DFT results

Calculations on rock-salt KCl in Fm-3m with G0W0 from r2SCAN yield a computed Eg (G0W0) of 8.60 eV. In the lab, KCl (Fm-3m) shows a band gap of 8.4 eV (rocksalt). With G0W0 from r2SCAN, we obtain for orthorhombic Pb2OIF in Cmme (atoms: as cut, against: water) a computed Eg (G0W0) of 3.50 eV. With G0W0 from r2SCAN, we obtain for tetragonal ordered Mg0.2Zn0.8Te in I-4 (atoms: as cut) a computed Eg (G0W0) of 2.85 eV. Calculations on monoclinic ordered Bi2Te1.5Se1.5 in Cm with G0W0 from r2SCAN yield a computed Eg (G0W0) of 0.57 eV.